First-principles data

| Compound | Symmetry | Functional | Remark | Mixing energy relative to BeO and BeTe in the P42/mnm structure [meV atom⁻¹] |
|---|---|---|---|---|
| Be₂TeO | Cmmm | TM | doubtful: the cell and its end members may not have kept one structure | 396.1 |